Calculated properties

Within HSE06, monoclinic HfAgLiSe₃ [P2₁/m] is found to have a calculated minimum vertical gap between the valence and conduction bands of 1.81 eV, a bandgap calculated with spin–orbit coupling (SOC) of 1.72 eV and a calculated min. direct gap (incl. SOC) of 1.74 eV.

Within HSE06, monoclinic NpPb₂RbBr₈ [P2/m] is found to have a calculated minimum vertical gap between the valence and conduction bands of 3.04 eV.